Calculated properties

compound  symmetry  functional  result
cubic K4Ga4Ge12Si7  P-43n  r2SCAN  cell volume (Z = 2) 1197 Å³
orthorhombic cupric selenide  Pmmn  LDA  unit cell volume 68.17 Å³; number of atoms in the cell 4
monoclinic FeNi5  C2/m  r2SCAN  cell volume V (Z = 2) 128.4 Å³; volume per atom 10.70 Å³
rhombohedral HfTaNbVC4  R3m  PBEsol  conventional cell volume (hexagonal axes) 257.2 Å³; number of formula units Z 3
trigonal ordered In0.5Ga0.5P0.5As0.5  P3m1  PET-OMAD-S (machine-learned potential)  volume of the conventional unit cell 96.31 Å³; number of atoms in the cell 4
SiSn  F-43m  PET-OMAD-S (machine-learned potential)  volume of the unit cell 215.3 Å³; number of formula units Z 4
CsNi2SiO3(AsO4)  R-3  HSE06  unit cell volume (hexagonal axes, 72 atoms) 947.5 Å³
cubic perovskite monostrontium ruthenate  -  CHGNet 0.3.0 (machine-learned potential)  unit cell volume (5 atoms) 63.20 Å³
CdI2-type stannic selenide  -  PBE+D3(BJ)  unit-cell volume 76.70 Å³; number of atoms in the cell 3
body-centered cubic gold  -  PBEsol  unit cell volume (2 atoms) 33.97 Å³
SiGe  P3m1  PBEsol  cell volume 171.4 Å³; number of formula units Z 4
cubic FrCs2Bi  Fm-3m  r2SCAN+rVV10  unit cell volume (16 atoms) 801.4 Å³
monoclinic SrSn2O3  P21/c  r2SCAN  volume of the conventional unit cell (Z = 4) 502.8 Å³; volume per atom 20.95 Å³
rutile hafnium dioxide  -  r2SCAN+D3(BJ)-ATM  unit-cell volume (Z = 2) 75.08 Å³
monoclinic Cd3HgF8  Pm  PBEsol  unit cell volume 147.4 Å³; number of formula units Z 1
cubic aluminum orthovanadate  F-43m  LDA+U  unit cell volume 497.0 Å³; number of atoms in the cell 24
tetragonal Au2Be2Pb  I4/mmm  r2SCAN  volume of the conventional unit cell 172.1 Å³; number of formula units Z 2; volume per atom 17.21 Å³
orthorhombic Ga4As3Sb  Amm2  PBEsol  unit-cell volume 386.9 Å³; number of formula units Z 2; volume per atom 24.18 Å³
rhombohedral MgAl2Se4  R-3m  HSE06+D3  cell volume V (hexagonal axes, 21 atoms) 505.4 Å³; volume per atom 24.07 Å³
triclinic CaThIBr5  P1  HSE06+D3(BJ)  unit cell volume (8 atoms) 284.9 Å³; volume per atom 35.61 Å³
tetragonal Zr3HfCN3  P4mm  MACE-MPA-0 (machine-learned potential)  unit-cell volume 98.05 Å³; number of atoms in the cell 8; volume per atom 12.26 Å³
rhombohedral Zr3CN  R-3  PET-OMat-S (machine-learned potential)  unit cell volume (hexagonal axes, Z = 6) 449.3 Å³; volume per atom 14.98 Å³
tetragonal ScTaMn2Ni8  P-4m2  r2SCAN  cell volume V 148.7 Å³; number of atoms in the cell 12
monoclinic ordered Bi2Se1.5Te1.5  Pm  PBE+D3(BJ)  volume of the unit cell 610.8 Å³; number of atoms in the cell 20; volume per atom 30.54 Å³